When tetragonal Au2ScBa (P4/mmm, No. 123) is calculated with MS-B86bl, the conventional cell volume is 98.86 Å³, the number of formula units Z is 1 and the volume per atom is 24.71 Å³.